Simulation summary

[r2SCAN with HSE06 band edges] La3AgO6 (space group P2/m), Eu atom occupying a La lattice site (Eu_La), 2n site at (0.39, 0.5, 0.23) (remark: further charges may be stable): no. of unpaired e⁻ (charge +1) = 5, no. of unpaired e⁻ (charge 0) = 6